Q: What does r2SCAN+rVV10 give for monoclinic AgCdAlTe3 in Cm?
A: The hole mass (along b) is 0.21 m_e, the hole mass (along c) is 1.2 m_e and the hole mass (normal to the bc plane) is 18 m_e.

Task: estimate the HSE06 result for tetragonal ordered Ta0.5Nb0.5Au4 in P4/m (remark: doubtful: it includes the strain energy of another functional's geometry).
Answer: formation energy 0.03 eV per atom

Q: What does optB86b-vdW give for monoclinic Cu2Ag in C2/m (remark: doubtful: it includes the strain energy of another functional's geometry)?
A: The formation energy is 0.07 eV per atom.

Q: What does r2SCAN+U+rVV10 give for monoclinic CuRhF5 in C2/c?
A: The electrons per atom (filled shells, Cu 3d) is 9.1, the band centre from the valence band top (filled shells, Cu 3d) is -4.40 eV, the electrons per atom (filled shells, Rh 4d) is 7.1, the band centre from the valence band top (filled shells, Rh 4d) is -2.04 eV, the electrons per atom (filled shells, F 2p) is 5.6 and the band centre from the valence band top (filled shells, F 2p) is -4.64 eV.